First-principles data

When NaTl2 (I4/mmm) is calculated with r²SCAN, the electrons per atom (filled shells, Tl 6s) is 1.6, the band centre from the Fermi level (filled shells, Tl 6s) is -5.96 eV, the electrons per atom (filled shells, Tl 6p) is 1.8 and the band centre from the Fermi level (filled shells, Tl 6p) is -2.40 eV.